Computed values

- orthorhombic potassium tungsten phosphide K3WP3 [No. 62]: r2SCAN+rVV10 volume of the unit cell (Z = 4) 816.2 Å³
- orthorhombic Ru6Ag6CuNi3 intermetallic [No. 42]: DFT-r2SCAN volume of the unit cell 910.8 Å³, number of formula units Z 4
- infinite-layer CaFeO2 [No. 123]: MACE-MPA-0 (machine-learned potential) volume of the unit cell 52.08 Å³, number of atoms in the cell 4
- MoRu2Al6 [Fmmm]: DFT-r2SCAN volume of the unit cell 511.5 Å³, number of formula units Z 4